Q: What does the learned potential PET-MAD, at its own relaxed structure and not DFT's give for Li7Zn5Pb3 [P-43m, #215]?
A: The volume by a learned potential is 17.82 Å³ per atom, the formation energy by a learned potential is -0.241 eV per atom and the energy above rivals by a learned potential is 54 meV per atom.

Task: estimate the the learned potential PET-MAD, at its own relaxed structure and not DFT's result for Ca3Ge2Si2 [P-4m2, #115].
Answer: volume by a learned potential 22.79 Å³ per atom, formation energy by a learned potential -0.593 eV per atom and energy above rivals by a learned potential 25 meV per atom